DFT results

Crystal	Space group	Method	Remark	Result
triclinic Mo₂Ag₂O₇	-	r2SCAN + SOC	-	undoped conductivity over relaxation time (900 K) 3.8e-05 ×10¹⁸ per Ω m s
ZrGeSe₃S	Cmc2₁, #36	HSE06 + SOC	-	undoped conductivity over relaxation time (a, 600 K) 4.2e-05 ×10¹⁸ per Ω m s; undoped conductivity over relaxation time (a, 900 K) 0.0047 ×10¹⁸ per Ω m s; undoped conductivity over relaxation time (b, 600 K) 1.7e-05 ×10¹⁸ per Ω m s; undoped conductivity over relaxation time (b, 900 K) 0.0015 ×10¹⁸ per Ω m s; undoped conductivity over relaxation time (c, 600 K) 3.6e-05 ×10¹⁸ per Ω m s; undoped conductivity over relaxation time (c, 900 K) 0.0035 ×10¹⁸ per Ω m s
CaAg2SiTe4	I-42m	HSE06 + SOC	-	undoped conductivity over relaxation time (900 K) 4.8e-05 ×10¹⁸ per Ω m s
Ag₂Li₃Ge₃	Pn-3m, #224	r2SCAN + SOC	The undoped crystal's own electrons and holes change the coefficient by 10 μV/K or more up to 10²¹ per cm³ at 300 K, up to 10²¹ at 600 K and up to 10²¹ at 900 K, and the second set's often at heavier doping and lower temperature too. Those values, of which some even have their sign reversed, hang on the overlap, and on giving electrons and holes the same relaxation time. r2SCAN can close a real gap. HSE06 gives these bands no gap	undoped conductivity over relaxation time (300 K) 390 ×10¹⁸ per Ω m s; undoped conductivity over relaxation time (600 K) 410 ×10¹⁸ per Ω m s; undoped conductivity over relaxation time (900 K) 440 ×10¹⁸ per Ω m s
Ba₉Ge₄O	I4/m, #87	r2SCAN + SOC	The undoped crystal's own electrons and holes change the coefficient by 10 μV/K or more up to 10¹⁸ per cm³ at 300 K, up to 10²⁰ at 600 K and up to 10²⁰ at 900 K, and the second set's often at heavier doping and lower temperature too. Those values, of which some even have their sign reversed, hang on the gap, and on giving electrons and holes the same relaxation time. r2SCAN usually makes a gap too narrow. HSE06 gives these bands a gap of 0.39 eV	undoped conductivity over relaxation time (300 K) 0.0051 ×10¹⁸ per Ω m s; undoped conductivity over relaxation time (600 K) 0.37 ×10¹⁸ per Ω m s; undoped conductivity over relaxation time (900 K) 1.8 ×10¹⁸ per Ω m s
Ir₂SrB₂	Fddd, #70	r2SCAN + SOC	The undoped crystal's own electrons and holes change the coefficient by 10 μV/K or more up to 10²¹ per cm³ at 300 K, up to 10²¹ at 600 K and up to 10²¹ at 900 K, and the second set's often at heavier doping and lower temperature too. Those values hang on the overlap, and on giving electrons and holes the same relaxation time. r2SCAN can close a real gap. HSE06 gives these bands no gap	undoped conductivity over relaxation time (a, 300 K) 93 ×10¹⁸ per Ω m s; undoped conductivity over relaxation time (a, 600 K) 94 ×10¹⁸ per Ω m s; undoped conductivity over relaxation time (a, 900 K) 98 ×10¹⁸ per Ω m s; undoped conductivity over relaxation time (b, 300 K) 150 ×10¹⁸ per Ω m s; undoped conductivity over relaxation time (b, 600 K) 150 ×10¹⁸ per Ω m s; undoped conductivity over relaxation time (b, 900 K) 150 ×10¹⁸ per Ω m s
Bi₂Ba₅OTe	P4/mmm, #123	r2SCAN + SOC	The undoped crystal's own electrons and holes change the coefficient by 10 μV/K or more up to 10¹⁸ per cm³ at 600 K and up to 10¹⁹ at 900 K, and the second set's often at heavier doping and lower temperature too. Those values hang on the gap, and on giving electrons and holes the same relaxation time. r2SCAN usually makes a gap too narrow	undoped conductivity over relaxation time (a, 300 K) 0.013 ×10¹⁸ per Ω m s; undoped conductivity over relaxation time (a, 600 K) 0.36 ×10¹⁸ per Ω m s; undoped conductivity over relaxation time (a, 900 K) 1.4 ×10¹⁸ per Ω m s; undoped conductivity over relaxation time (c, 300 K) 0.0011 ×10¹⁸ per Ω m s; undoped conductivity over relaxation time (c, 600 K) 0.027 ×10¹⁸ per Ω m s; undoped conductivity over relaxation time (c, 900 K) 0.11 ×10¹⁸ per Ω m s
Bi₂Pd₄Zr₃Sb₂	I-42m, #121	HSE06 + SOC	-	undoped conductivity over relaxation time (a, 300 K) 3.7e-05 ×10¹⁸ per Ω m s; undoped conductivity over relaxation time (a, 600 K) 0.025 ×10¹⁸ per Ω m s; undoped conductivity over relaxation time (a, 900 K) 0.27 ×10¹⁸ per Ω m s; undoped conductivity over relaxation time (c, 300 K) 6.8e-06 ×10¹⁸ per Ω m s; undoped conductivity over relaxation time (c, 600 K) 0.0070 ×10¹⁸ per Ω m s; undoped conductivity over relaxation time (c, 900 K) 0.13 ×10¹⁸ per Ω m s
CuInZrSeS2	Cmcm	r2SCAN + SOC	The undoped crystal's own electrons and holes change the coefficient by 10 μV/K or more up to 10¹⁸ per cm³ at 600 K and up to 10¹⁹ at 900 K, and the second set's often at heavier doping and lower temperature too. Those values hang on the gap, and on giving electrons and holes the same relaxation time. r2SCAN usually makes a gap too narrow	undoped conductivity over relaxation time (300 K) 1.3e-05 ×10¹⁸ per Ω m s; undoped conductivity over relaxation time (600 K) 0.021 ×10¹⁸ per Ω m s; undoped conductivity over relaxation time (900 K) 0.31 ×10¹⁸ per Ω m s
IrLuSi	Pnma, #62	HSE06 + SOC	-	undoped conductivity over relaxation time (a, 300 K) 37 ×10¹⁸ per Ω m s; undoped conductivity over relaxation time (a, 600 K) 40 ×10¹⁸ per Ω m s; undoped conductivity over relaxation time (a, 900 K) 43 ×10¹⁸ per Ω m s; undoped conductivity over relaxation time (b, 300 K) 89 ×10¹⁸ per Ω m s; undoped conductivity over relaxation time (b, 600 K) 91 ×10¹⁸ per Ω m s; undoped conductivity over relaxation time (b, 900 K) 95 ×10¹⁸ per Ω m s
monoclinic NiP₂	-	r2SCAN + SOC	The undoped crystal's own electrons and holes change the coefficient by 10 μV/K or more up to 10¹⁹ per cm³ at 600 K and up to 10²⁰ at 900 K, and the second set's often at heavier doping and lower temperature too. Those values, of which some even have their sign reversed, hang on the gap, and on giving electrons and holes the same relaxation time. r2SCAN usually makes a gap too narrow	undoped conductivity over relaxation time (best conducting, 300 K) 0.0017 ×10¹⁸ per Ω m s; undoped conductivity over relaxation time (best conducting, 600 K) 0.49 ×10¹⁸ per Ω m s; undoped conductivity over relaxation time (best conducting, 900 K) 3.8 ×10¹⁸ per Ω m s; undoped conductivity over relaxation time (second, 300 K) 0.00029 ×10¹⁸ per Ω m s; undoped conductivity over relaxation time (second, 600 K) 0.092 ×10¹⁸ per Ω m s; undoped conductivity over relaxation time (second, 900 K) 0.86 ×10¹⁸ per Ω m s
Bi₂Te₃	P-3m1, #164	HSE06 + SOC	-	undoped conductivity over relaxation time (300 K) 0.35 ×10¹⁸ per Ω m s; undoped conductivity over relaxation time (600 K) 2.3 ×10¹⁸ per Ω m s; undoped conductivity over relaxation time (900 K) 5.0 ×10¹⁸ per Ω m s
PtBa₂O₃	Immm, #71	HSE06 + SOC	-	undoped conductivity over relaxation time (a, 900 K) 0.00018 ×10¹⁸ per Ω m s; undoped conductivity over relaxation time (b, 900 K) 0.0018 ×10¹⁸ per Ω m s; undoped conductivity over relaxation time (c, 900 K) 2.9e-05 ×10¹⁸ per Ω m s
MgBa₂AsP	Cmc2₁, #36	HSE06 + SOC	-	undoped conductivity over relaxation time (900 K) 0.00033 ×10¹⁸ per Ω m s
PdNi₃TiZrHfAs₄	Pm, #6	r2SCAN + SOC	The undoped crystal's own electrons and holes change the coefficient by 10 μV/K or more up to 10²⁰ per cm³ at 300 K, up to 10²¹ at 600 K and up to 10²¹ at 900 K, and the second set's often at heavier doping and lower temperature too. Those values, of which some even have their sign reversed, hang on the overlap, and on giving electrons and holes the same relaxation time. r2SCAN can close a real gap. HSE06 gives these bands no gap	undoped conductivity over relaxation time (300 K) 14 ×10¹⁸ per Ω m s; undoped conductivity over relaxation time (600 K) 18 ×10¹⁸ per Ω m s; undoped conductivity over relaxation time (900 K) 23 ×10¹⁸ per Ω m s
BiTeSe3	P21/m	HSE06 + SOC	-	undoped conductivity over relaxation time (best conducting, 300 K) 180 ×10¹⁸ per Ω m s; undoped conductivity over relaxation time (best conducting, 600 K) 190 ×10¹⁸ per Ω m s; undoped conductivity over relaxation time (best conducting, 900 K) 190 ×10¹⁸ per Ω m s; undoped conductivity over relaxation time (second, 300 K) 55 ×10¹⁸ per Ω m s; undoped conductivity over relaxation time (second, 600 K) 54 ×10¹⁸ per Ω m s; undoped conductivity over relaxation time (second, 900 K) 53 ×10¹⁸ per Ω m s
AlAgP₂Se₆	C2, #5	r2SCAN + SOC	-	undoped conductivity over relaxation time (best conducting, 900 K) 0.00072 ×10¹⁸ per Ω m s; undoped conductivity over relaxation time (second, 900 K) 0.00068 ×10¹⁸ per Ω m s; undoped conductivity over relaxation time (third, 900 K) 0.00022 ×10¹⁸ per Ω m s
Bi₂MgBa₂	Ibam, #72	r2SCAN + SOC	The undoped crystal's own electrons and holes change the coefficient by 10 μV/K or more up to 10¹⁸ per cm³ at 600 K and up to 10¹⁹ at 900 K, and the second set's often at heavier doping and lower temperature too. Those values hang on the gap, and on giving electrons and holes the same relaxation time. r2SCAN usually makes a gap too narrow. HSE06 gives these bands a gap of 0.51 eV	undoped conductivity over relaxation time (a, 300 K) 0.00016 ×10¹⁸ per Ω m s; undoped conductivity over relaxation time (a, 600 K) 0.041 ×10¹⁸ per Ω m s; undoped conductivity over relaxation time (a, 900 K) 0.40 ×10¹⁸ per Ω m s; undoped conductivity over relaxation time (b, 300 K) 0.00064 ×10¹⁸ per Ω m s; undoped conductivity over relaxation time (b, 600 K) 0.10 ×10¹⁸ per Ω m s; undoped conductivity over relaxation time (b, 900 K) 0.72 ×10¹⁸ per Ω m s
wurtzite CdSe	-	HSE06 + SOC	-	undoped conductivity over relaxation time (a, 900 K) 0.00058 ×10¹⁸ per Ω m s; undoped conductivity over relaxation time (c, 900 K) 0.00062 ×10¹⁸ per Ω m s
InCdAgSe₃	Cm, #8	HSE06 + SOC	-	undoped conductivity over relaxation time (600 K) 0.0047 ×10¹⁸ per Ω m s; undoped conductivity over relaxation time (900 K) 0.081 ×10¹⁸ per Ω m s
InAlSb2	I-42d	r2SCAN + SOC	The undoped crystal's own electrons and holes change the coefficient by 10 μV/K or more up to 10¹⁸ per cm³ at 900 K, and the second set's often at heavier doping and lower temperature too. Those values hang on the gap, and on giving electrons and holes the same relaxation time. r2SCAN usually makes a gap too narrow. HSE06 gives these bands a gap of 1.15 eV	undoped conductivity over relaxation time (a, 600 K) 0.00065 ×10¹⁸ per Ω m s; undoped conductivity over relaxation time (a, 900 K) 0.028 ×10¹⁸ per Ω m s; undoped conductivity over relaxation time (c, 600 K) 0.00060 ×10¹⁸ per Ω m s; undoped conductivity over relaxation time (c, 900 K) 0.025 ×10¹⁸ per Ω m s
ReThB₄	Cmmm, #65	r2SCAN + SOC	The undoped crystal's own electrons and holes change the coefficient by 10 μV/K or more up to 10²¹ per cm³ at 300 K, up to 10²¹ at 600 K and up to 10²¹ at 900 K, and the second set's often at heavier doping and lower temperature too. Those values, of which some even have their sign reversed, hang on the overlap, and on giving electrons and holes the same relaxation time. r2SCAN can close a real gap. HSE06 gives these bands no gap	undoped conductivity over relaxation time (300 K) 170 ×10¹⁸ per Ω m s; undoped conductivity over relaxation time (600 K) 170 ×10¹⁸ per Ω m s; undoped conductivity over relaxation time (900 K) 170 ×10¹⁸ per Ω m s
ZrSe5	Cmcm	r2SCAN + SOC	The undoped crystal's own electrons and holes change the coefficient by 10 μV/K or more up to 10¹⁸ per cm³ at 300 K, up to 10¹⁹ at 600 K and up to 10²⁰ at 900 K, and the second set's often at heavier doping and lower temperature too. Those values, of which some even have their sign reversed, hang on the gap, and on giving electrons and holes the same relaxation time. r2SCAN usually makes a gap too narrow. HSE06 gives these bands a gap of 0.19 eV	undoped conductivity over relaxation time (c, 300 K) 0.44 ×10¹⁸ per Ω m s; undoped conductivity over relaxation time (c, 600 K) 3.7 ×10¹⁸ per Ω m s; undoped conductivity over relaxation time (c, 900 K) 8.9 ×10¹⁸ per Ω m s
Zn2PdO4	Imma	r2SCAN + SOC	The undoped crystal's own electrons and holes change the coefficient by 10 μV/K or more up to 10¹⁸ per cm³ at 300 K, up to 10²⁰ at 600 K and up to 10²⁰ at 900 K, and the second set's often at heavier doping and lower temperature too. Those values, of which some even have their sign reversed, hang on the gap, and on giving electrons and holes the same relaxation time. r2SCAN usually makes a gap too narrow. HSE06 gives these bands a gap of 1.53 eV	undoped conductivity over relaxation time (a, 300 K) 0.019 ×10¹⁸ per Ω m s; undoped conductivity over relaxation time (a, 600 K) 0.71 ×10¹⁸ per Ω m s; undoped conductivity over relaxation time (a, 900 K) 3.5 ×10¹⁸ per Ω m s; undoped conductivity over relaxation time (b, 300 K) 0.010 ×10¹⁸ per Ω m s; undoped conductivity over relaxation time (b, 600 K) 0.40 ×10¹⁸ per Ω m s; undoped conductivity over relaxation time (b, 900 K) 1.8 ×10¹⁸ per Ω m s
Ag2Bi2O2SeS	P4mm	r2SCAN + SOC	The undoped crystal's own electrons and holes change the coefficient by 10 μV/K or more up to 10¹⁸ per cm³ at 600 K and up to 10¹⁹ at 900 K, and the second set's often at heavier doping and lower temperature too. Those values, of which some even have their sign reversed, hang on the gap, and on giving electrons and holes the same relaxation time. r2SCAN usually makes a gap too narrow. HSE06 gives these bands a gap of 0.92 eV	undoped conductivity over relaxation time (300 K) 4.4e-05 ×10¹⁸ per Ω m s; undoped conductivity over relaxation time (600 K) 0.028 ×10¹⁸ per Ω m s; undoped conductivity over relaxation time (900 K) 0.31 ×10¹⁸ per Ω m s
AlBiS₃	P2₁/c, #14	r2SCAN + SOC	-	undoped conductivity over relaxation time (best conducting, 900 K) 8.8e-05 ×10¹⁸ per Ω m s; undoped conductivity over relaxation time (second, 900 K) 7.2e-05 ×10¹⁸ per Ω m s; undoped conductivity over relaxation time (third, 900 K) 4.6e-05 ×10¹⁸ per Ω m s
Cu3AuS2	P1	r2SCAN + SOC	The undoped crystal's own electrons and holes change the coefficient by 10 μV/K or more up to 10¹⁸ per cm³ at 600 K and up to 10¹⁹ at 900 K, and the second set's often at heavier doping and lower temperature too. Those values, of which some even have their sign reversed, hang on the gap, and on giving electrons and holes the same relaxation time. r2SCAN usually makes a gap too narrow. HSE06 gives these bands a gap of 1.12 eV	undoped conductivity over relaxation time (best conducting, 300 K) 0.00016 ×10¹⁸ per Ω m s; undoped conductivity over relaxation time (best conducting, 600 K) 0.056 ×10¹⁸ per Ω m s; undoped conductivity over relaxation time (best conducting, 900 K) 0.51 ×10¹⁸ per Ω m s; undoped conductivity over relaxation time (second, 300 K) 0.00012 ×10¹⁸ per Ω m s; undoped conductivity over relaxation time (second, 600 K) 0.042 ×10¹⁸ per Ω m s; undoped conductivity over relaxation time (second, 900 K) 0.39 ×10¹⁸ per Ω m s
ZnYPO	R-3m, #166	r2SCAN + SOC	-	undoped conductivity over relaxation time (900 K) 0.0011 ×10¹⁸ per Ω m s
ordered GeSe₀.₇₅S₀.₂₅	P-1, #2	r2SCAN + SOC	The undoped crystal's own electrons and holes change the coefficient by 10 μV/K or more up to 10¹⁸ per cm³ at 900 K, and the second set's often at heavier doping and lower temperature too. Those values hang on the gap, and on giving electrons and holes the same relaxation time. r2SCAN usually makes a gap too narrow. HSE06 gives these bands a gap of 1.43 eV	undoped conductivity over relaxation time (best conducting, 600 K) 0.00037 ×10¹⁸ per Ω m s; undoped conductivity over relaxation time (best conducting, 900 K) 0.025 ×10¹⁸ per Ω m s; undoped conductivity over relaxation time (second, 600 K) 0.00012 ×10¹⁸ per Ω m s; undoped conductivity over relaxation time (second, 900 K) 0.010 ×10¹⁸ per Ω m s; undoped conductivity over relaxation time (third, 600 K) 8.8e-05 ×10¹⁸ per Ω m s; undoped conductivity over relaxation time (third, 900 K) 0.0081 ×10¹⁸ per Ω m s
CuGeON	Pmc21	r2SCAN + SOC	The undoped crystal's own electrons and holes change the coefficient by 10 μV/K or more up to 10¹⁸ per cm³ at 900 K, and the second set's often at heavier doping and lower temperature too. Those values hang on the gap, and on giving electrons and holes the same relaxation time. r2SCAN usually makes a gap too narrow. HSE06 gives these bands a gap of 2.30 eV	undoped conductivity over relaxation time (a, 600 K) 7e-05 ×10¹⁸ per Ω m s; undoped conductivity over relaxation time (a, 900 K) 0.0052 ×10¹⁸ per Ω m s; undoped conductivity over relaxation time (b, 600 K) 4.1e-05 ×10¹⁸ per Ω m s; undoped conductivity over relaxation time (b, 900 K) 0.0031 ×10¹⁸ per Ω m s; undoped conductivity over relaxation time (c, 600 K) 9.4e-05 ×10¹⁸ per Ω m s; undoped conductivity over relaxation time (c, 900 K) 0.0072 ×10¹⁸ per Ω m s
In₂GeTe	I-42d, #122	HSE06 + SOC	-	undoped conductivity over relaxation time (a, 300 K) 0.00067 ×10¹⁸ per Ω m s; undoped conductivity over relaxation time (a, 600 K) 0.070 ×10¹⁸ per Ω m s; undoped conductivity over relaxation time (a, 900 K) 0.40 ×10¹⁸ per Ω m s; undoped conductivity over relaxation time (c, 300 K) 0.00057 ×10¹⁸ per Ω m s; undoped conductivity over relaxation time (c, 600 K) 0.061 ×10¹⁸ per Ω m s; undoped conductivity over relaxation time (c, 900 K) 0.35 ×10¹⁸ per Ω m s
Bi2GeTe4	R-3m	HSE06 + SOC	-	undoped conductivity over relaxation time (a, 300 K) 0.24 ×10¹⁸ per Ω m s; undoped conductivity over relaxation time (a, 600 K) 1.6 ×10¹⁸ per Ω m s; undoped conductivity over relaxation time (a, 900 K) 4.3 ×10¹⁸ per Ω m s; undoped conductivity over relaxation time (c, 300 K) 0.016 ×10¹⁸ per Ω m s; undoped conductivity over relaxation time (c, 600 K) 0.25 ×10¹⁸ per Ω m s; undoped conductivity over relaxation time (c, 900 K) 1.0 ×10¹⁸ per Ω m s